First-principles data

Task: estimate the r²SCAN+U result for Mg2CoMnO4 in Cmmm.
Answer: unit-cell volume 157.4 Å³, number of atoms in the cell 16 and volume per atom 9.840 Å³

Q: What does DFT (r2SCAN) give for Al2 Be7 Co1 Fe2 in R-3m?
A: The unit-cell volume (hexagonal axes) is 339.8 Å³ and the number of atoms in the cell is 36.

Task: estimate the MACE-MPA-0 (machine-learned potential) result for K2 Nb1 O6 Ti1 in Fm-3m.
Answer: unit-cell volume 516.8 Å³, number of atoms in the cell 40 and volume per atom 12.92 Å³

Task: estimate the DFT (r2SCAN) result for F7 Li4 Rh1 in F-43m.
Answer: unit-cell volume (Z = 4) 576.5 Å³ and volume per atom 12.01 Å³

Task: estimate the DFT (r2SCAN) result for Ni9 Ti2 Zr1 in R-3m.
Answer: unit-cell volume (hexagonal axes, Z = 3) 427.3 Å³

Task: estimate the PET-OMat-S+D3(BJ) (machine-learned potential) result for BaSbCl in Cc.
Answer: unit-cell volume 441.0 Å³ and number of atoms in the cell 12

Q: What does MACE-MPA-0 (machine-learned potential) give for Ge1 Ni5 Pd1 Si5 in Pmm2 (remark: doubtful)?
A: The unit-cell volume (Z = 1) is 147.1 Å³ and the volume per atom is 12.26 Å³.

Task: estimate the DFT-PBE result for Na5 O3 Rb1 in P3m1.
Answer: unit-cell volume (Z = 1) 158.8 Å³ and volume per atom 17.65 Å³

Task: estimate the r²SCAN+U result for Cu6B12O25 in C2.
Answer: unit-cell volume 745.6 Å³, number of formula units Z 2 and volume per atom 8.670 Å³

Q: What does rigid-ion Morse (force field) give for perovskite MgGeO3 in Pnma?
A: The unit-cell volume is 187.9 Å³ and the number of formula units Z is 4.

Task: estimate the vdW-DF2 result for 4H-zinc(II) sulfide in P6$_{3}$mc.
Answer: unit-cell volume 173.1 Å³ and number of atoms in the cell 8

Task: estimate the DFT (r2SCAN) result for N3 Sc1 V2 in Immm.
Answer: unit-cell volume (12 atoms) 112.9 Å³

Task: estimate the hybrid DFT (HSE06) result for Cd1 In2 Pd9 in P-3m1.
Answer: unit-cell volume 192.4 Å³ and number of atoms in the cell 12

Task: estimate the DFT (LDA) result for CaAgAs in P-62m.
Answer: unit-cell volume (9 atoms) 180.1 Å³

Q: What does DFT (r2SCAN) give for Ga1 Pd14 Sn1 in P4/mmm?
A: The unit-cell volume (16 atoms) is 241.9 Å³.

Q: What does DFT-PBEsol give for Cd1 Hg2 Se3 in P3m1?
A: The unit-cell volume (6 atoms) is 172.6 Å³.

Task: estimate the LAK result for C2 Ge1 Si5 in Pmm2.
Answer: unit-cell volume 121.6 Å³ and number of formula units Z 1

Task: estimate the PBE+D3(BJ) result for tellurium-I.
Answer: unit-cell volume 98.25 Å³ and number of atoms in the cell 3

Q: What does DFT (r2SCAN) give for Hg1 Mg1 P4 Sn2 in I-4?
A: The unit-cell volume (16 atoms) is 403.3 Å³.

Task: estimate the PBE+D3(BJ) result for VSnTe4 in P2/m.
Answer: unit-cell volume 165.3 Å³ and number of atoms in the cell 6

Q: What does DFT-PBEsol give for delafossite LaCuO$_{2}$ in R-3m?
A: The unit-cell volume (hexagonal axes, Z = 3) is 212.3 Å³ and the volume per atom is 17.69 Å³.

Task: estimate the AM05 result for C1 N1 V1 W1 in Amm2.
Answer: unit-cell volume 150.2 Å³ and number of formula units Z 4

Task: estimate the DFT (r2SCAN) result for Ag1 Cd1 Li1 S4 Si1 in I-4.
Answer: unit-cell volume 341.0 Å³, number of atoms in the cell 16 and volume per atom 21.31 Å³

Task: estimate the MS1 result for Mg2HfZrN4 in P2/m.
Answer: unit-cell volume 90.36 Å³, number of formula units Z 1 and volume per atom 11.30 Å³